DFT results

With MACE-MPA-0 (machine-learned potential), we obtain for BaLuO6Cl (P312) (remark: without LO-TO splitting) a highest Γ-point phonon frequency of 511 cm⁻¹.